Computed values

According to DFT-PBEsol, BaAuSn (space group Imm2) has an average DOS within approximately ±0.2 eV of the Fermi level of 0.389 states/eV per atom, a Voigt–Reuss–Hill shear modulus of 26.34 GPa, a polycrystalline Young's modulus (Hill) of 67.23 GPa, a Poisson's ratio (Voigt–Reuss–Hill average) of 0.276, an isotropic aggregate VP of 3.086 km s⁻¹ and a transverse sound velocity vt of the polycrystalline aggregate of 1.716 km s⁻¹.
At the DFT (r2SCAN) level, KZn13 (space group Fm-3c) shows a λ_dip (reflectance) of 470 nm and a reflectivity at the dip of 68 %.
According to PET-OMat-S (machine-learned potential), HfCo3Zn2 (space group P4/mmm) (remark: without LO-TO splitting) has a highest phonon wavenumber at q = 0 (without LO–TO splitting) of 233 cm-1.
At the DFT (r2SCAN) level, β1-Cu3Al (space group Fm-3m) (+1% biaxial strain in the (111) plane) shows a lowest zone-center optical phonon frequency (negative if imaginary) of 154.5 cm-1.